Simulation summary

Formula  Space group  System  Method  Remark  Result  observed
In2Au6Sb  P-3m1  -  r2SCAN meta-GGA  -  L* 88; a* coordinate in CIELAB color space 0.00; CIELAB yellow-blue coordinate b* -2; CIELAB chroma C* 2  -
Pr2CuO4  Cmce  -  HSE06 hybrid DFT  4f levels left out  calculated minimum direct band gap 3.52 eV  -
Li2RbCsSe2  P4mm  -  PET-MAD-S 1.6 (machine-learned potential)  -  isotropic shear modulus μ (Hill approximation) 12.70 GPa; Hill Young's modulus EH 31.66 GPa; C11 42.70 GPa; C12 9.28 GPa; C13 14.01 GPa; C33 28.92 GPa  -
SnBi4Te7  P-3m1  -  optB86b-vdW  -  formation energy per atom -0.24 eV per atom  formation enthalpy -255.8 kJ/mol, or -0.2209 eV/atom (298 K, EMF)
SnSrBa2Se4 (001)  P2/m  terminated by half a layer of BaSn, with 2 Se beneath  r2SCAN+rVV10  -  displacement of surface tin atoms away from the middle of the slab -0.55 Å; displacement of surface barium atoms away from the middle of the slab -0.19 Å  -
Bi2O2Te (112) on a t-ZrO2 (001) substrate  -  -  r2SCAN+rVV10 with HSE06 band edges  -  valence band offset of the film with respect to the substrate 3.77 eV  -
LaIrO4  P21/c  -  r2SCAN meta-GGA  -  first-neighbor distance r(Ir–O) 1.92 Å; first-neighbor distance r(La–O) 2.33 Å  -
CdZnBr4  P222_1  -  r2SCAN meta-GGA  -  lowest zone-center optical phonon frequency (negative if imaginary) 26.28 cm^-1; mean electronic dielectric constant ε∞ 3.281; n_avg (long-wavelength limit, mean over directions) 1.811  -
ZnRu3  P4/mmm  -  HSE06 hybrid DFT  -  volume 13.4 Å³/atom  -
silver aluminium telluride  I-42d  N_Te, under the most favorable growth conditions for the defect  r2SCAN+rVV10 with HSE06 band edges  -  defect formation energy E^f for a mid-gap Fermi level 2.51 eV  -
Rh4Cr  I4/m  -1% uniaxial deformation along [100]  r2SCAN+rVV10  -  D(E) averaged from about 0.2 eV below to about 0.2 eV above EF 0.941 states/eV per atom; degree of spin polarisation around EF 25.14 %; maximum site-projected spin moment 2.813 μ_B  -
CaN4H16B2  C2/m  -  r2SCAN and r2SCAN+rVV10  -  highest infrared-active longitudinal optical mode frequency 3485 cm^-1  -